Simulation summary

compound & symmetry & theory & result \\
\hline
VIr3 & Pm-3m & GGA-PBEsol & conventional cell volume (Z = 1) 54.60 Å³; volume per atom 13.65 Å³ \\
perovskite Ti3AlC & - & r²SCAN & cell volume V 72.40 Å³; number of formula units Z 1 \\
paraelectric lithium tantalate & - & GGA-PBEsol & volume of the conventional unit cell (hexagonal axes, Z = 6) 315.7 Å³; volume per atom 10.52 Å³ \\
MoGaAl & No. 63 & r2SCAN+rVV10 & cell volume (12 atoms) 179.6 Å³ \\
Al4SbP3 & P-43m & MACE-MPA-0+D3(BJ) (machine-learned potential) & unit cell volume 175.8 Å³; number of atoms in the cell 8 \\
SrAuSb & No. 187 & optB88-vdW & unit cell volume (9 atoms) 260.3 Å³ \\
ThFe2GeC & No. 63 & GGA-PBEsol & volume of the conventional unit cell (Z = 4) 283.0 Å³ \\
NaMgBN2 & No. 119 & PET-OMAD-S (machine-learned potential) & cell volume 148.3 Å³; number of formula units Z 2; volume per atom 14.83 Å³ \\
Li2ZrF6 (lithium hexafluorozirconate) & No. 162 & GGA-PBEsol & cell volume 99.31 Å³; number of formula units Z 1; volume per atom 11.03 Å³ \\
Au2Bi3 & No. 194 & MACE-MPA-0 (machine-learned potential) & cell volume V 280.7 Å³; number of formula units Z 2 \\
LaScCuNi3 & No. 156 & GGA-PBEsol & unit cell volume (Z = 1) 99.50 Å³ \\
Ca12SbCl27 & No. 148 & r2SCAN+rVV10 & volume of the conventional unit cell (hexagonal axes) 2933 Å³; number of atoms in the cell 120 \\